Calculated properties

Hf3ZrCo2 in Pmc21 | r2SCAN | unit cell volume: 216.8 Å³ | number of formula units Z: 2 | volume per atom: 18.07 Å³
BaFeRhSi9 in C2/c | PBE | unit-cell volume (48 atoms): 812.2 Å³ | volume per atom: 16.92 Å³
RhC2O5 in Pca21 | HSE06+D3 | conventional cell volume: 864.0 Å³ | number of atoms in the cell: 64
4Hb-tantalum disulfide | rVV10 | unit cell volume: 237.0 Å³ | number of formula units Z: 4
AlV(BO3)2 in R-3 | r²SCAN+U | unit cell volume (hexagonal axes): 253.5 Å³ | number of atoms in the cell: 30
Ba3BPO7 in P63mc | PBE | cell volume (Z = 2): 401.5 Å³ | volume per atom: 16.73 Å³
Ba3TaNbCrO9 in P3m1 | SevenNet-0 (machine-learned potential) | volume of the conventional unit cell: 214.9 Å³ | number of formula units Z: 1
cubic CaMn7O12 | PET-OMat-S (machine-learned potential) (remark: not the ground state) | cell volume: 420.9 Å³ | number of atoms in the cell: 40
AgFeVF6 in P42nm | PBE+U | unit cell volume: 254.5 Å³ | number of atoms in the cell: 18
AuBiO2 in P4mm | PBE+D3(BJ) | volume of the unit cell: 62.06 Å³ | number of formula units Z: 1
CdHg5Te6 in C2 | PET-OMat-S (machine-learned potential) | unit-cell volume: 805.8 Å³ | number of atoms in the cell: 24
mercury(II) tellurite in Aem2 | r²SCAN+rVV10 | cell volume: 293.8 Å³ | number of atoms in the cell: 20 | volume per atom: 14.69 Å³
W4Tc in R-3m | r2SCAN | unit cell volume (hexagonal axes, 15 atoms): 234.1 Å³ | volume per atom: 15.61 Å³
δ-TaN in Fm-3m | PBEsol | conventional cell volume (Z = 4): 84.02 Å³ | volume per atom: 10.50 Å³
Sc5Al3 in C2/m | r2SCAN | unit cell volume: 700.5 Å³ | number of formula units Z: 4
PbSTe in P63mc | LDA | unit-cell volume: 155.1 Å³ | number of formula units Z: 2
SnSi3 in Pm-3m | r2SCAN | cell volume (4 atoms): 72.72 Å³ | volume per atom: 18.18 Å³
Hg5S3Se2 in R-3m | PBEsol | volume of the unit cell (hexagonal axes): 641.7 Å³ | number of atoms in the cell: 30
Mg4ScAg in P4/mmm | r2SCAN | cell volume V (Z = 1): 127.4 Å³
copper(I) sulfide in Pn-3m | SevenNet-0+D3(BJ) (machine-learned potential) | cell volume V (Z = 2): 115.0 Å³
Sr6Ga2O in Fm-3m | PBEsol | cell volume: 1117 Å³ | number of formula units Z: 4
molybdenum disulphide in P-6m2 | r²SCAN+D3(BJ) | unit cell volume (Z = 1): 58.46 Å³
LiP3H2 in P21/c | r2SCAN | unit-cell volume (24 atoms): 421.9 Å³
Cs10As2S8BrCl3 in Cm | HSEsol | unit cell volume (48 atoms): 1885 Å³ | volume per atom: 39.28 Å³